When γ-Rh<sub>2</sub>SrAs<sub>2</sub> is calculated with r2SCAN meta-GGA, the Sr RMS displacement per axis at 298 K is 0.106 Å, the Rh RMS displacement per axis at 298 K is 0.095 Å and the As RMS displacement per axis at 298 K is 0.095 Å. We ran r2SCAN meta-GGA on Cu<sub>4</sub>MgY (#216) and found that its Y RMS displacement per axis at 298 K is 0.085 Å, its Mg RMS displacement per axis at 298 K is 0.097 Å and its Cu RMS displacement per axis at 298 K is 0.088 Å. When Al<sub>2</sub>Se<sub>4</sub>O<sub>11</sub> (#7) is calculated with r2SCAN meta-GGA, the Al RMS displacement per axis at 298 K is 0.074 Å, the Se RMS displacement per axis at 298 K is 0.080 Å and the O RMS displacement per axis at 298 K is 0.098 Å. We ran r2SCAN meta-GGA on VBaTeO<sub>6</sub> (#163) and found that its Ba RMS displacement per axis at 298 K is 0.100 Å, its V RMS displacement per axis at 298 K is 0.080 Å, its Te RMS displacement per axis at 298 K is 0.074 Å and its O RMS displacement per axis at 298 K is 0.098 Å. We ran r2SCAN+U on MgMnO<sub>5</sub>P (#9) and found that its Mg RMS displacement per axis at 298 K is 0.095 Å, its Mn RMS displacement per axis at 298 K is 0.068 Å, its P RMS displacement per axis at 298 K is 0.068 Å and its O RMS displacement per axis at 298 K is 0.091 Å. We ran r2SCAN meta-GGA on Zr<sub>8</sub>C<sub>5</sub>N<sub>3</sub> (#166) and found that its Zr RMS displacement per axis at 298 K is 0.052 Å, its C RMS displacement per axis at 298 K is 0.060 Å and its N RMS displacement per axis at 298 K is 0.063 Å. We ran r2SCAN+U on VZrO<sub>4</sub> (#13) and found that its Zr RMS displacement per axis at 298 K is 0.056 Å, its V RMS displacement per axis at 298 K is 0.057 Å and its O RMS displacement per axis at 298 K is 0.069 Å. We ran r2SCAN meta-GGA on SnNa<sub>2</sub>TeO<sub>6</sub> (#14) and found that its Na RMS displacement per axis at 298 K is 0.100 Å, its Sn RMS displacement per axis at 298 K is 0.053 Å, its Te RMS displacement per axis at 298 K is 0.048 Å and its O RMS displacement per axis at 298 K is 0.082 Å. When Cs5CdNi4F15 (P63/mmc) is calculated with r2SCAN+U, the Cs RMS displacement per axis at 298 K is 0.125 Å, the Cd RMS displacement per axis at 298 K is 0.086 Å, the Ni RMS displacement per axis at 298 K is 0.092 Å and the F RMS displacement per axis at 298 K is 0.119 Å. When Tl2TcF6 (P-3m1) is calculated with r2SCAN meta-GGA, the Tl RMS displacement per axis at 298 K is 0.169 Å, the Tc RMS displacement per axis at 298 K is 0.117 Å and the F RMS displacement per axis at 298 K is 0.168 Å. When MnCo<sub>5</sub>Se<sub>8</sub> (#216) is calculated with r2SCAN meta-GGA, the Co RMS displacement per axis at 298 K is 0.073 Å, the Mn RMS displacement per axis at 298 K is 0.086 Å and the Se RMS displacement per axis at 298 K is 0.076 Å. We ran r2SCAN meta-GGA on Rb2Sn(IO3)6 (R-3) and found that its Rb RMS displacement per axis at 298 K is 0.130 Å, its Sn RMS displacement per axis at 298 K is 0.090 Å, its I RMS displacement per axis at 298 K is 0.096 Å and its O RMS displacement per axis at 298 K is 0.130 Å.